formula	symmetry	theory	remark	result
Li₂NiO₂	No. 164	r²SCAN+U	-	volume of the unit cell 41.55 Å³; number of formula units Z 1; volume per atom 8.310 Å³
Tc₂Pt₇	No. 12	r²SCAN	-	unit cell volume 269.8 Å³; number of atoms in the cell 18; volume per atom 14.99 Å³
LiAl₂V₃O₈	No. 166	r²SCAN	-	cell volume V (hexagonal axes, 42 atoms) 405.7 Å³
TiNbGa₂	No. 38	r²SCAN	-	cell volume V (8 atoms) 130.7 Å³
InGaSbP	No. 129	GGA-PBEsol	-	conventional cell volume 175.3 Å³; number of formula units Z 2
Ag₂In	No. 62	r²SCAN	-	conventional cell volume (12 atoms) 226.4 Å³
GeBi₂Te₄	No. 119	MACE-MPA-0 (machine-learned potential)	-	volume of the conventional unit cell (Z = 2) 474.5 Å³; volume per atom 33.89 Å³
PdAuAg2	P-3m1	r²SCAN	-	unit cell volume 80.22 Å³; number of atoms in the cell 4
Ba2SnTe2S2	P21/m	r²SCAN+rVV10	-	unit-cell volume (Z = 2) 464.8 Å³
Ba₃Fe₂RhO₉	No. 166	r²SCANh	-	unit cell volume (hexagonal axes) 599.0 Å³; number of formula units Z 3; volume per atom 13.31 Å³
BaSrSnO₄	No. 36	GAM	-	unit-cell volume (Z = 4) 461.0 Å³; volume per atom 16.46 Å³
Sc₄Bi₃S	No. 65	HSE	-	volume of the conventional unit cell 392.5 Å³; number of atoms in the cell 16
IGZO (InGaZnO₄)	No. 160	BLYP	-	volume of the unit cell (hexagonal axes) 267.0 Å³; number of formula units Z 3
Zn₂Ga₂Sn	No. 139	r²SCAN	-	cell volume 187.5 Å³; number of formula units Z 2
Sn₃SiGe₂C₂	No. 156	PET-OMat-S (machine-learned potential)	-	cell volume V 164.5 Å³; number of formula units Z 1
Tl2Ga2S2TeSe	Pm	r²SCAN	doubtful: it relaxed to a cell whose proportions differ from the given one's by over 8%	unit cell volume 213.6 Å³; number of formula units Z 1; volume per atom 26.70 Å³
ZnGa₂SnN₄	No. 31	r²SCAN	-	cell volume 197.9 Å³; number of formula units Z 2
ScHfCu2	P4/mmm	GGA-PBE	-	cell volume V 68.92 Å³; number of atoms in the cell 4; volume per atom 17.23 Å³
Ba₃GaSb	No. 12	r²SCAN+rVV10	-	volume of the conventional unit cell 816.4 Å³; number of atoms in the cell 20
Hf₂RuNiBi₂	No. 122	r²SCAN	-	conventional cell volume 500.0 Å³; number of formula units Z 4
BaYAgS₃	No. 63	r²SCAN	-	volume of the unit cell (Z = 4) 586.8 Å³; volume per atom 24.45 Å³
ZnPb₂O₃	No. 129	rev-vdW-DF2	-	conventional cell volume (Z = 2) 227.1 Å³
ScAlCO	P3m1	r²SCAN+rVV10	-	conventional cell volume 46.20 Å³; number of atoms in the cell 4; volume per atom 11.55 Å³
Sc₅MgCo₄	No. 166	r²SCAN	-	unit cell volume (hexagonal axes) 509.4 Å³; number of formula units Z 3; volume per atom 16.98 Å³